Calculated properties

ScHfC2 (space group R-3m) was studied in G0W0 from r²SCAN, where its τe at 2 eV (G₀W₀) equals 8.3 fs, its electron λ_inel (2 eV, G₀W₀) equals 7.6 nm, its electron λ_inel (5 eV, G₀W₀) equals 2.0 nm, its quasihole lifetime at 2 eV from one-shot GW equals 2.4 fs and its inelastic mean free path (IMFP) of 2 eV holes from G₀W₀ equals 0.6 nm.